DFT results

MACE-MPA-0+D3(BJ) (machine-learned potential) run on ordered Hf₀.₂₅Zr₀.₇₅O₂ (Pmm2) finished: volume of the unit cell = 312.0 Å³, number of atoms in the cell = 24
MACE-MPA-0 (machine-learned potential) run on Ba2PbSnO6 (Fm-3m) finished: volume of the unit cell (Z = 4) = 620.8 Å³, volume per atom = 15.52 Å³
DFT (PBEsol) run on Ga₃AsSb₂ (I4̄m2) finished: volume of the unit cell (Z = 2) = 318.2 Å³
DFT (r2SCAN) run on Tl₃CdSb (P2₁/m) finished: volume of the unit cell = 285.4 Å³, number of formula units Z = 2, volume per atom = 28.54 Å³
DFT (r2SCAN) run on Ti₈Mo₄CN₃ (P3̄m1) finished: volume of the unit cell (Z = 1) = 210.5 Å³
rigid-ion Morse (force field) run on orthorhombic barium germanate finished: volume of the unit cell (20 atoms) = 352.3 Å³, volume per atom = 17.62 Å³
DFT (r2SCAN) run on Sr₃LaNb₃O₁₂ (R3) finished: volume of the unit cell (hexagonal axes) = 760.9 Å³, number of atoms in the cell = 57, volume per atom = 13.35 Å³
DFT (PBEsol) run on Ti₂Rh₄SiGe (Cmmm) (remark: doubtful: it relaxed to a cell whose proportions differ from the given one's by over 8%) finished: volume of the unit cell = 218.3 Å³, number of formula units Z = 2
RPBE run on sodium tantalum oxide (R3̄) finished: volume of the unit cell (hexagonal axes) = 414.4 Å³, number of atoms in the cell = 30
r²SCAN+rVV10 run on CrNbSe₄S (P2₁/m) finished: volume of the unit cell = 293.7 Å³, number of atoms in the cell = 14
DFT (r2SCAN) run on sodium hydrogen sulfate (P2₁/c) finished: volume of the unit cell = 324.2 Å³, number of atoms in the cell = 28
SevenNet-l3i5 (machine-learned potential) run on Pd3CuAu2In6 (R-3) finished: volume of the unit cell (hexagonal axes, Z = 3) = 775.4 Å³
DFT (PBE) run on NbMo₃ (P4/mmm) finished: volume of the unit cell = 65.21 Å³, number of atoms in the cell = 4, volume per atom = 16.30 Å³
MACE-MPA-0 (machine-learned potential) run on Zn₃Ge₃P₃SbAs₂ (Cm) finished: volume of the unit cell (Z = 2) = 550.0 Å³
DFT (r2SCAN) run on FeNi₆Zn (P4/mmm) finished: volume of the unit cell = 87.47 Å³, number of atoms in the cell = 8, volume per atom = 10.93 Å³
WC run on Ba2CaTa2O8 (R-3m) finished: volume of the unit cell (hexagonal axes, Z = 3) = 638.4 Å³, volume per atom = 16.37 Å³
MS0 run on SrNi₂In₃ (P6/mmm) finished: volume of the unit cell (6 atoms) = 125.3 Å³
DFT (r2SCAN) run on Sr2MoAgO6 (C2/m) finished: volume of the unit cell (20 atoms) = 274.3 Å³
DFT (PBEsol) run on Rb₃Na₃As₂ (R3̄m) finished: volume of the unit cell (hexagonal axes) = 874.9 Å³, number of formula units Z = 3, volume per atom = 36.45 Å³
hybrid DFT (HSE06) run on BaZn₅ (P6/mmm) finished: volume of the unit cell = 130.8 Å³, number of formula units Z = 1
DFT (r2SCAN) run on PtGeS (Pca2₁) finished: volume of the unit cell = 205.3 Å³, number of formula units Z = 4, volume per atom = 17.11 Å³
DFT (r2SCAN) run on HfRh₂Pt (P4/mmm) finished: volume of the unit cell (4 atoms) = 61.20 Å³
optPBE-vdW run on TaPdGe (P6̄2m) finished: volume of the unit cell (Z = 3) = 146.0 Å³
DFT (r2SCAN) run on LaNiO₃ (P2₁/c) finished: volume of the unit cell (20 atoms) = 265.2 Å³